## Cd2TeSe (space group Cm)
Stillinger-Weber (force field) results
unit-cell volume (16 atoms): 491.7 Å³

## WO$_{3}$ (space group P$\bar{4}$2$_{1}$m)
PBEsol results
unit cell volume: 223.3 Å³
number of formula units Z: 4

## GePbCSn (space group R3m)
rev-vdW-DF2 results
unit cell volume (hexagonal axes, 12 atoms): 290.7 Å³
volume per atom: 24.23 Å³

## RbBiO2 (space group C2/c)
r²SCAN results
cell volume (16 atoms): 342.0 Å³

## TlSn$_{2}$Sb (space group P4/mmm)
r2SCAN+rVV10 results
unit-cell volume: 111.3 Å³
number of atoms in the cell: 4

## Eu3GaP3 (space group Cmce)
r2SCAN+rVV10 results
unit-cell volume: 1359 Å³
number of formula units Z: 8

## double perovskite Sr$_{2}$MgWO$_{6}$ (space group I4/m)
PET-OMAD-S (machine-learned potential) results
cell volume V (20 atoms): 245.5 Å³
volume per atom: 12.28 Å³

## ZrNi$_{2}$Si$_{2}$ (space group I4/mmm)
PET-OMAD-S (machine-learned potential) results
unit-cell volume: 134.2 Å³
number of atoms in the cell: 10
volume per atom: 13.42 Å³